Computed values

| Formula | Symmetry | Theory | Remark | Ratio of maximum to minimum directional lattice thermal conductivity at 300 K from the Boltzmann transport equation with the r2SCAN functional | r2SCAN BTE phonon thermal conductivity κ_ph in the direction of poorest heat conduction at 300 K [W/(m K)] | Average κ_L (r2SCAN, 300 K) [W/(m K)] |
|---|---|---|---|---|---|---|
| Cu2MgCr4S8 (copper magnesium chromium sulfide) | R-3m, rhombohedral | Boltzmann equation in r2SCAN | without scattering by spins | 1.07 | 2.64 | 2.7 |